Computed values

[r²SCAN+rVV10] Eu4OBr6 (space group P6_3mc, #186): electrons per atom (filled shells, Eu 5d) = 0.9, band centre from the valence band top (filled shells, Eu 5d) = -5.32 eV, electrons per atom (filled shells, Eu 4f) = 7.0, band centre from the valence band top (filled shells, Eu 4f) = -0.22 eV, electrons per atom (filled shells, O 2p) = 4.8, band centre from the valence band top (filled shells, O 2p) = -4.46 eV
[PET-OMat-S (machine-learned potential)] Ta3Cr intermetallic (space group P4/mmm, #123) (remark: without LO-TO splitting): top optical phonon = 248 cm⁻¹
[DFT (r2SCAN)] Ta3Nb13 intermetallic (space group Amm2, #38) (remark: metallic, and in good metals electrons carry most of the heat): bulk over shear modulus = 5.51, longitudinal sound speed = 4.71 km/s, transverse sound speed = 1.80 km/s, mean sound speed = 2.04 km/s, Debye temperature = 232 K, minimum lattice thermal conductivity = 0.67 W/(m K)
[r²SCAN+SOC] AgBO2 (space group C2/c, #15), CB electrons: highest power factor over relaxation time (300 K) = 4.4 ×10¹⁰ W/(m K² s), highest power factor over relaxation time (600 K) = 12 ×10¹⁰ W/(m K² s), highest power factor over relaxation time (900 K) = 22 ×10¹⁰ W/(m K² s)